| compound | space group | functional | volume of the conventional unit cell (hexagonal axes) [Å³] | number of formula units Z |
|---|---|---|---|---|
| ZnCN2 | R-3m | DFT-HSE06 | 129.7 | 3 |